DFT results

pyrite-type AuSb2 was studied in DFT (r2SCAN), where its rms displacement along one axis at 0 K (Au) equals 0.035 Å and its rms displacement along one axis at 0 K (Sb) equals 0.039 Å.